Computed values

formula; symmetry; system; theory; remark; result; measured
P63/mmc Hf(0001) on P4mm BaTiO3(100); -; -; r²SCAN+rVV10 with HSE06 band edges; this method failed a lab check: a barrier's change between two metals on one substrate; "n-type Schottky barrier 0.0815 eV; p-type Schottky barrier 3.20 eV"; -
CsKRhF6; P312; -; DFT-r2SCAN; -; net magnetic moment μ 0.11 Bohr magnetons per atom; -
Ta3Nb4Mo4; C2/m; -; DFT-r2SCAN; -; "lightness (L*) 82; CIELAB a* 0.00; b* coordinate in CIELAB colour space 3; chroma (C*ab) 3"; -
CdZnSe2; R3m; -; DFT-r2SCAN; -; "powder SHG coefficient 22.7 pm/V; largest nonlinear optical coefficient d with fundamental and second harmonic polarised in the same direction 42.3 pm/V; Miller's delta 0.133 pm/V"; -
SiS2 (010) on top of AgAuF4 (100); -; -; r²SCAN+rVV10 with HSE06 band edges; -; "valence band lineup (SiS2 measured from AgAuF4) 0.27 eV; conduction band lineup (SiS2 measured from AgAuF4) 1.84 eV"; -
RbThBS4; P21/m; -; DFT-r2SCAN; -; E_f -1.56 eV per atom; -
BiZn2VO6; P-1; -; phonons at Γ and the response to a field (r²SCAN); -; "static relative permittivity supplied to AMSET 14.8; effective polar phonon energy 45 meV"; -
vanadium pentoxide (V2O5); C2/m; p-type conduction; r²SCAN + spin-orbit coupling; -; "Seebeck coefficient S at T = 900 K and doping concentration 1e+18 cm⁻³ 840 μV K⁻¹; Seebeck coefficient S at T = 900 K and doping concentration 1e+19 cm⁻³ 642 μV K⁻¹; Seebeck coefficient S at T = 900 K and doping concentration 1e+20 cm⁻³ 443 μV K⁻¹; Seebeck coefficient S at T = 900 K and doping concentration 1e+21 cm⁻³ 246 μV K⁻¹"; -
TeSO6; R-3; -; DFT-PBEsol; -; "softest optical mode frequency at q = 0 (negative if unstable) 242.1 cm^-1; average electronic part of the relative permittivity 6.330; orientationally averaged refractive index in the long-wavelength limit 2.516; Δn (ne − no) 0.326"; -
Y3Ni2Al9; Immm; -; DFT-r2SCAN; -; "bare conduction-electron plasma energy Ep 3.76 eV; minimum unscreened plasma energy over polarizations 2.60 eV; lowest plasmon frequency 15.08 eV; solar absorptance at zero transmittance 43 %; daylight transmittance of a 10 nm film 20 %; bandwidth of hyperbolic dispersion 0.00 eV"; -
Ag2Al2Te3S; C2; -; r²SCAN + spin-orbit coupling; -; intrinsic Seebeck coefficient at 900 K -682 μV K⁻¹; -
PaSeBr2; P21/m; -; DFT-HSE06; -; calculated lowest direct bandgap 2.50 eV; -
Ir2Zn3Al8; Cmmm; -; DFT-r2SCAN; -; "intraband plasma frequency 5.23 eV; root-mean-square Fermi velocity 7.23 ×10⁵ m/s; product of resistivity and mean free path 13.7 ×10⁻¹⁶ Ω m²; minimum plasma frequency 4.46 eV; maximum plasma frequency 6.17 eV; electrical resistivity times electron mean free path (ρ·λ) for transport along the best axis 10.2 ×10⁻¹⁶ Ω m²"; -
SrCoP; P4/nmm; -; r²SCAN + spin-orbit coupling; -; "magnetocrystalline anisotropy energy per unit volume -0.26 MJ/m³; magnetic anisotropy ΔE -0.10 meV per magnetic atom; spin part of the magnetisation 0.10 T"; -
ScAuHg; P4/mmm; -; DFT-r2SCAN; -; "crystal density 12.37 g/cc; average nearest-neighbor distance 2.935 Å; cell parameter a 3.630 Å; unit-cell parameter c 9.016 Å; mean Hg-site bond distance (CN = 10) 2.999 Å"; -
SnSiSe4; P-42c; -; r²SCAN+rVV10; -; "mean atoms-in-molecules (AIM) charge on Sn 1.28 e; mean atoms-in-molecules (AIM) charge on Si 2.20 e; mean atoms-in-molecules (AIM) charge on Se -0.87 e"; -
TiSe; Pnma; -; DFT-r2SCAN; -; "solar absorptance at zero transmittance 51 %; daylight transmittance of a 10 nm film 32 %; bandwidth of hyperbolic dispersion 0.00 eV; mean imaginary part of the interband dielectric function from 800 to 2500 nm 30"; -
LaZn6; Pnma; -; DFT-r2SCAN; -; ρλ along the worst axis 28.1 ×10⁻¹⁶ Ω m²; -
Co3U2O8; Pnnm; -; r²SCAN+U; -; "calculated lowest direct bandgap 2.32 eV; calculated energy gap including spin-orbit interaction 2.08 eV"; -
LaMg2Ag2; I4/mmm; -; DFT-r2SCAN; -; "La 5d PDOS at EF (states/eV/La atom) 1.53; La 4f PDOS at EF (states/eV/La atom) 0.16; Ag 4d PDOS at EF (states/eV/Ag atom) 0.045"; -
AuGeS; Amm2; -; DFT-r2SCAN; -; "Vzz at the Ge nucleus 7.65 ×10²¹ V/m²; germanium electric field gradient (EFG) asymmetry parameter 0.82; absolute value of the nuclear quadrupole coupling constant of germanium 36.2 MHz; highest-frequency Ge NQR line 5.70 MHz; Vzz at the S nucleus -7.37 ×10²¹ V/m²; sulfur electric field gradient (EFG) asymmetry parameter 0.48"; -
magnesium oxide (MgO); -; Na_{Mg}–N_{O} pair; PBE0; "N_O–Na_Mg(+4) may not be converged; N_O(+4) may not be converged"; pair binding energy for (N_{O}-Na_{Mg})^+4 from N_{O}^+4 + Na_{Mg}^0 (isolated defects minus complex) 2.27 eV; -
La3Te4; I-43d; -; PBEsol + spin-orbit coupling; -; "dimensionless electron–phonon coupling (EPC) strength λ 0.65; relative contribution of the three lowest phonon branches to λ 8 %; superconducting critical temperature Tc 2.3 K; Tc^aniso 2.5 K; McMillan Tc 2.5 K; Allen-Dynes superconducting critical temperature 2.6 K"; superconducting temperature 5.3 K (Th3P4 type)
SrAg4Al4; I4/m; -; DFT-r2SCAN; -; "second-order elastic constant C11 98.3 GPa; second-order elastic constant C12 83.7 GPa; second-order elastic constant C13 28.7 GPa; second-order elastic constant C33 170 GPa; second-order elastic constant C44 29.7 GPa; second-order elastic constant C66 61.9 GPa"; -
Sr4NiZn3; Pmm2; -; DFT-r2SCAN; -; "reflection dip wavelength λ_dip 390 nm; minimum reflectance of the dip 49 %"; -
TaCrB4; P6/mmm; -; DFT-r2SCAN; -; highest spin moment in any atom-centred sphere 2.44 μB; -
AuSiAs; C2; T/K = 300; DFT-r2SCAN; -; "median phonon group velocity (heat-carrying modes, κ_max direction) 1.7 km s⁻¹; median τ of heat-carrying phonons along the κ_max direction 73 ps"; -
AgSe2O5; C2/c; -; r²SCAN+rVV10; -; "distance to the convex hull 6 meV/atom; E_coh 3.52 eV per atom; crystal density 4.82 g/cc"; -
Na2InScSe4; I-4; -; DFT-r2SCAN; -; E_f -1.31 eV per atom; -
Na5Er4Si4O16F; I-4; -; DFT-r2SCAN; -; "Vzz at the Si nucleus 1.33 ×10²¹ V/m²; silicon electric field gradient (EFG) asymmetry parameter 0.29; Vzz at the F nucleus -4.48 ×10²¹ V/m²; fluorine electric field gradient (EFG) asymmetry parameter 0.00"; -
TaNb6Mo3; P21/m; -; DFT-r2SCAN; -; "Ta 5d PDOS at EF (states/eV/Ta atom) 1.03; Nb 4d PDOS at EF (states/eV/Nb atom) 0.81; Mo 4d PDOS at EF (states/eV/Mo atom) 0.66"; -
Ca2AgTeO6; P1; -; DFT-HSE06; -; "calculated lowest direct bandgap 2.05 eV; calculated energy gap including spin-orbit interaction 1.94 eV"; -